| Compound | Symmetry | Case | Theory | Remark | Result |
|---|---|---|---|---|---|
| (011)-oriented orthorhombic Sr2 Te4 Zr1 surface | Pbam, no. 55 | Te termination above Sr, from the bulk band edges | HSE | - | surface ionization potential (IP) 4.60 eV |
| monoclinic Br7 Cr1 Tl4 | C2/m, no. 12 | - | r²SCAN+U+rVV10 | - | normalized first moment of the occupied Br 4p projected density of states about E$_{F}$ -2.05 eV |
| (110)-oriented monoclinic Cl2 Hg1 O2 Pb2 surface | C2/m, no. 12 | 7.3 Å slab | GGA-PBEsol | - | calculated E$_{g}$^dir 2.938 eV |
| Y(BH4)3 | Fm-3c | Ge on B's site | r²SCAN with HSE06 band edges | - | number of unpaired electrons (q = +1) 0.00; number of unpaired electrons (q = 0) 1; number of unpaired electrons (q = -1) 0.00 |
| Sc8NSe4S3 | R-3m | - | r²SCAN | - | Sc 3d partial density of states at the Fermi level per eV per Sc atom 0.77; N 2p partial density of states at the Fermi level per eV per N atom 0.037; Se 4p partial density of states at the Fermi level per eV per Se atom 0.084; S 3p partial density of states at the Fermi level per eV per S atom 0.036 |
| rhombohedral As8 Pd3 Pt1 | R$\bar{3}$, no. 148 | - | r²SCAN | - | shear modulus G 74.0 GPa; Young's modulus (Y) 186 GPa; ν 0.26; crystal density 8.46 g/cm³; hydrostatic bulk modulus 129 GPa; universal elastic anisotropy (A$_{U}$) 0.50 |
| RbGdMnSe3 | Cmcm | - | r²SCAN+rVV10 | - | effective electron mass in the c direction 2.4 m₀; a-axis electron effective mass 2.8 m₀; electron m* (∥ b) 22 m₀ |
| monoclinic H1 In1 Se2 | Cc, no. 9 | - | r²SCAN+rVV10 | - | exfoliation energy (E$_{exf}$) 14.0 meV/Å²; exfoliation energy E$_{exf}$ 49 meV atom⁻¹; vacuum potential jump across the isolated layer 0.36 eV; vertical distance between the top and bottom atoms of a layer 3.77 Å; layer strain upon isolation from the bulk 0.0 % |
| orthorhombic Si4 Ti5 | Pnma, no. 62 | - | r²SCAN | - | bulk elastic modulus 150 GPa |
| Mg2IrSb | P63/mmc | - | r²SCAN | - | formation energy from the elements -0.46 eV/atom |
| tetragonal Co2 Ga2 Ir2 Mn1 Zn1 | P4mm, no. 99 | - | BEEF-vdW | - | mean atomic volume 13.1 A^3/atom |
| rhombohedral Li1 S2 Y1 | R$\bar{3}$m, no. 166 | - | DD-r²SCANH with spin-orbit coupling | - | DD-r2SCANH minimum direct gap minus fundamental gap 1.14 eV |
| rhombohedral B2 Ga2 O7 Sr1 | R32, no. 155 | - | GGA-PBEsol | - | formation energy from the elements -2.38 eV/atom |
| monoclinic Co2 Ir1 O9 Sr3 | C2, no. 5 | - | r²SCAN+U | - | first-neighbor distance r(Co–O) 1.81 Å; first-neighbor distance r(Ir–O) 1.92 Å; first-neighbor distance r(Sr–O) 2.68 Å |
| tetragonal Cu4 Mn1 Te4 | I$\bar{4}$2m, no. 121 | - | r²SCAN | - | lowest plasma energy E$_{p}$ over electric-field directions 3.14 eV; ω$_{p}$,mid/ω$_{p}$,max (principal values) 1; total solar absorptance of a smooth, flat surface 59 %; daylight transmittance at a film thickness of 10 nm 58 %; −Re(ε)/Im(ε) at a wavelength of 633 nm 0.00; R at 633 nm 22 % |
| monoclinic Bi2 O4 Zn1 | C2/m, no. 12 | - | r²SCAN+rVV10 | - | crystal density 8.83 g/cm³; energy relative to competing phases 57 meV atom⁻¹; energy of cohesion 3.98 eV/atom |
| AuIrSe2 | R-3m | holes | HSE06 with spin–orbit coupling | - | S (300 K, doping 1e+18 cm⁻³) 614 uV/K; S (300 K, doping 1e+19 cm⁻³) 416 uV/K; S (300 K, doping 1e+20 cm⁻³) 218 uV/K; S (300 K, doping 1e+21 cm⁻³) 50 uV/K |
| Ca3Ge2P4 | P21/c | O on P's site, site 4e at 0.0 0.56 0.75, in the growth that favours it most | r²SCAN with HSE06 band edges | - | defect formation energy at the valence band maximum (q = +1) 1.05 eV; defect formation energy at the valence band maximum (q = 0) 2.28 eV; defect formation energy at the valence band maximum (q = -1) 2.69 eV |
| monoclinic O4 Ta1 Tb1 | C2/c, no. 15 | Tb$_{\mathrm{Ta}}$ defect | r²SCAN with HSE06 band edges | further charges may be stable; 4f levels left out | (1-/2-) level relative to the valence band maximum 1.57 eV; (1-/2-) level's depth below the conduction band minimum 4.13 eV |
| tetragonal Li3 O4 P1 | I$\bar{4}$2m, no. 121 | - | r²SCAN | - | shear modulus G 48 GPa; Young's modulus (Y) 119 GPa |
| orthorhombic In2 O6 Sn1 Zn1 | Ibca, no. 73 | - | r²SCANh | - | calculated E$_{g}$^dir 2.46 eV; calculated energy gap including spin-orbit interaction 2.46 eV; crystal density 6.90 g/cm³; energy relative to competing phases 31 meV atom⁻¹ |
| orthorhombic Ir1 Ni1 W2 | Pmm2, no. 25 | - | r²SCAN | - | shear modulus G 144 GPa; Young's modulus (Y) 377 GPa; ν 0.30; crystal density 18.2 g/cm³; hydrostatic bulk modulus 320 GPa; universal elastic anisotropy (A$_{U}$) 0.39 |
| Nb3CSe3 | P21/m | - | r²SCAN | - | EFG V$_{zz}$ (C) 0.33 ×10²¹ V/m²; η$_{Q}$(C) 0.62 |
| orthorhombic Cu1 O3 Sn1 | Ibca, no. 73 | - | r²SCAN+rVV10 | - | mean atomic volume 11.5 A^3/atom |
| cubic TiAl$_{3}$ | - | uniaxial strain ε = +1% along [110] | MEAM (force field) | - | lowest optical phonon frequency at Γ (imaginary shown as negative) 218.1 1/cm |
| orthorhombic As3 Ba3 Nb1 O1 | Pnma, no. 62 | - | r²SCAN | - | crystal density 4.77 g/cm³; energy relative to competing phases -80 meV atom⁻¹ |
| ScLu2TaO7 | Cmcm | - | r²SCAN | - | orientationally averaged electronic relative permittivity ε$_{r}$,∞ 4.602; long-wavelength index of refraction (isotropic average) 2.145 |
| trigonal I1 O6 Ra1 Tl1 | P312, no. 149 | - | r²SCAN shifted to the HSE06 gap | - | refractive index in the long-wavelength limit 1.87; optical dielectric constant 3.49; n at 589 nm 1.91; birefringence Δn at long wavelengths 0.068; Δn at 589 nm 0.076; ν$_{d}$ 27 |
| monoclinic Ca3 Ga4 Ge2 | C2/m, no. 12 | - | r²SCAN | - | reflectivity (450 nm) 47 %; reflectivity (550 nm) 47 %; reflectivity (633 nm) 44 %; reflectivity (650 nm) 43 % |
| (011)-oriented orthorhombic F6 Hg1 Na2 surface | Pnnm, no. 58 | - | r²SCAN | - | surface energy γ 0.31 J/m^2 |
| triclinic Au2 Ba1 S3 Se1 Si1 | P1, no. 1 | - | MACE-MPA-0 (machine-learned potential) | - | lowest optical phonon frequency at Γ (imaginary shown as negative) 23.13 1/cm |
| tetragonal Bi1 F1 Mg1 Sr1 | P4/nmm, no. 129 | - | r²SCAN with spin–orbit coupling | The undoped crystal's own electrons and holes change the coefficient by 10 μV/K or more up to 10¹⁸ per cm³ at 900 K, and the second set's often at heavier doping and lower temperature too. Those values hang on the gap, and on giving electrons and holes the same relaxation time. r2SCAN usually makes a gap too narrow. HSE06 gives these bands a gap of 0.78 eV | undoped Seebeck coefficient at 600 K -107 uV/K; undoped Seebeck coefficient at 900 K -77 uV/K |